DFT results

Compound, Symmetry, Functional, Vibrational free energy at 50 K [meV/atom], Vibrational free energy at 100 K [meV/atom], Vibrational free energy at 200 K [meV/atom], Vibrational free energy at 298 K [meV/atom], Vibrational free energy at 600 K [meV/atom], Vibrational free energy at 1000 K [meV/atom]
HfGe, Fm-3m, DFT-r2SCAN, 29, 25, 5, -26, -165, -408
V2O3, C2/c, r²SCAN+U, 72, 72, 66, 54, -19, -170
AgSiF₆, P-1, DFT-r2SCAN, 65, 62, 51, 33, -60, -239
LaNi₂P₂, I4/mmm, DFT-r2SCAN, 35, 32, 15, -13, -139, -366
Ga₂Te₅, I4/m, r²SCAN+rVV10, 20, 13, -15, -55, -220, -500
K2Zn3(SeO3)4, C2/c, DFT-r2SCAN, 60, 57, 42, 20, -86, -281
Pr3Au3Bi4, I-43d, r²SCAN+rVV10, 15, 6, -26, -70, -251, -551
In2Se3, I41md, r²SCAN+rVV10, 23, 15, -13, -52, -215, -492
SrLaAgS₃, P2₁/m, r²SCAN+rVV10, 28, 24, 2, -30, -172, -420
SrCu, P6₃/mmc, r²SCAN+rVV10, 19, 13, -15, -54, -218, -496
MgFe₂PdO₆, R3, r²SCAN+U, 71, 70, 64, 50, -25, -180
Mn5Si3-type Y₅Si₃, -, DFT-r2SCAN, 31, 27, 9, -21, -154, -390
AgMnSnS₄, Imma, DFT-r2SCAN, 36, 32, 14, -14, -141, -369
Sc3ZrO6, P21/m, DFT-r2SCAN, 68, 67, 61, 47, -30, -188
RbEr₂Cu₃S₅, Cmcm, DFT-r2SCAN, 30, 26, 4, -27, -168, -413
La₂AlCrO₆, C2/m, r²SCAN+U, 66, 64, 56, 40, -46, -215
La2Zr2O7, C2/m, DFT-r2SCAN, 57, 55, 43, 22, -78, -267
KGd₂CuS₄, Cmcm, DFT-r2SCAN, 31, 27, 8, -22, -157, -395
LaRh3B, Pm-3m, DFT-r2SCAN, 38, 34, 15, -14, -144, -375
MnRhP, P-62m, DFT-r2SCAN, 38, 35, 20, -5, -124, -341
CuVO(SeO3)2, P21/c, r²SCAN+rVV10, 70, 68, 58, 41, -46, -216
Ta₄Ni₂C, Fd-3m, DFT-r2SCAN, 42, 39, 22, -5, -127, -347
AuVS₂, P6₃/mmc, DFT-r2SCAN, 47, 43, 28, 4, -110, -318
SrNi₂P₂, I4/mmm, DFT-r2SCAN, 37, 33, 16, -11, -135, -360